Computed values

We ran r2SCAN meta-GGA on HfTi2Pt4Sb4 (I-42m) (at 300 K) and found that its a-axis lattice thermal conductivity is 9.7 W/(m K), its b-axis lattice thermal conductivity is 9.7 W/(m K) and its lattice thermal conductivity along the c axis is 9.7 W/(m K).
Experiment gives Ga2MgO4 (spinel, Fd-3m) a thermal conductivity of 16.26 W/(m K) (single crystal, 298 K). When Ga2MgO4 (No. 91) (at 300 K) is calculated with r2SCAN meta-GGA, the κL is 28 W/(m K), the lattice thermal conductivity κ_pure of isotopically pure material is 28 W/(m K), the phonon thermal conductivity κph in grains of size 100 nm is 9.9 W/(m K), the lattice component of thermal diffusivity is 9.4 mm²/s, the volumetric heat capacity at constant volume is 2.99 MJ/(m³ K) and the anharmonic linewidth/frequency (heat-capacity-weighted, %) is 0.96.